Compound  Space group  System  Method  Remark  Result
hafnium silicon selenide  P4/nmm, no. 129  electrons as charge carriers  r2SCAN + spin-orbit coupling  The undoped crystal's own electrons and holes change the coefficient by 10 μV/K or more up to 10²¹ per cm³ at 300 K, up to 10²¹ at 600 K and up to 10²¹ at 900 K, and the second set's often at heavier doping and lower temperature too. Those values hang on the overlap, and on giving electrons and holes the same relaxation time. r2SCAN can close a real gap. HSE06 gives these bands no gap  300 K Seebeck coefficient when doped to 1e+18 carriers per cubic centimeter -4 μV K⁻¹; 300 K Seebeck coefficient when doped to 1e+19 carriers per cubic centimeter -4 μV K⁻¹; 300 K Seebeck coefficient when doped to 1e+20 carriers per cubic centimeter -3 μV K⁻¹
Ge₂STe  P2₁/m, no. 11  electrons as charge carriers  r2SCAN + spin-orbit coupling  The undoped crystal's own electrons and holes change the coefficient by 10 μV/K or more up to 10¹⁸ per cm³ at 600 K and up to 10¹⁹ at 900 K, and the second set's often at heavier doping and lower temperature too. Those values, of which some even have their sign reversed, hang on the gap, and on giving electrons and holes the same relaxation time. r2SCAN usually makes a gap too narrow. HSE06 gives these bands a gap of 0.83 eV  300 K Seebeck coefficient when doped to 1e+18 carriers per cubic centimeter -433 μV K⁻¹; 300 K Seebeck coefficient when doped to 1e+19 carriers per cubic centimeter -242 μV K⁻¹; 300 K Seebeck coefficient when doped to 1e+20 carriers per cubic centimeter -98 μV K⁻¹; 300 K Seebeck coefficient when doped to 1e+21 carriers per cubic centimeter -68 μV K⁻¹
Bi2MgHfO6  R3  electrons  HSE06 + spin-orbit coupling  -  300 K Seebeck coefficient when doped to 1e+18 carriers per cubic centimeter -548 μV K⁻¹; 300 K Seebeck coefficient when doped to 1e+19 carriers per cubic centimeter -351 μV K⁻¹; 300 K Seebeck coefficient when doped to 1e+20 carriers per cubic centimeter -167 μV K⁻¹; 300 K Seebeck coefficient when doped to 1e+21 carriers per cubic centimeter -46 μV K⁻¹
SrCaO2  I41/amd  electrons  r2SCAN + spin-orbit coupling  -  300 K Seebeck coefficient when doped to 1e+18 carriers per cubic centimeter -464 μV K⁻¹; 300 K Seebeck coefficient when doped to 1e+19 carriers per cubic centimeter -275 μV K⁻¹; 300 K Seebeck coefficient when doped to 1e+20 carriers per cubic centimeter -135 μV K⁻¹; 300 K Seebeck coefficient when doped to 1e+21 carriers per cubic centimeter -41 μV K⁻¹